Computed values

compound  space group  case  theory  γ [mJ/(mol K²)]
Ca2CoZn2  Immm, #71  -  PBEsol+DMFT  11.230
S8Sn2TiV  P-3m1, #164  -  PBEsol+DMFT  36.56
Mo3Cr  P4/mmm  (110) surface, 4.3 Å film  PBEsol+DMFT  12.364
Al6Mn  Cmcm, #63  -2.25% uniaxial strain along [001], other dimensions held  PBEsol+DMFT  5.411